When ZnScMg2 (F-43m, no. 216) is calculated with MS2, the conventional cell volume is 312.4 Å³ and the number of formula units Z is 4.

When Eu2SrBN3 (P4/mmm, no. 123) is calculated with r2SCAN, the conventional cell volume (Z = 1) is 116.6 Å³.

When Al3YO6 (R-3, no. 148) is calculated with MACE-MPA-0 (machine-learned potential), the conventional cell volume (hexagonal axes, Z = 3) is 322.6 Å³.

When NiCaSi (P4/nmm, no. 129) is calculated with r2SCAN, the conventional cell volume (6 atoms) is 110.2 Å³ and the volume per atom is 18.37 Å³.

When ordered CdSe0.2Te0.8 (R3m, no. 160) is calculated with Stillinger-Weber (force field), the conventional cell volume (hexagonal axes, 30 atoms) is 979.7 Å³.

When SnRh (R-3m, no. 166) is calculated with PET-MAD-S 1.6 (machine-learned potential), the conventional cell volume (hexagonal axes, 6 atoms) is 107.3 Å³ and the volume per atom is 17.88 Å³.

When GaInRh2 (Fm-3m, no. 225) is calculated with r²SCAN+rVV10, the conventional cell volume is 238.2 Å³ and the number of formula units Z is 4.

When PtZnO3 (R-3, no. 148) is calculated with r2SCAN, the conventional cell volume (hexagonal axes, Z = 6) is 325.5 Å³ and the volume per atom is 10.85 Å³.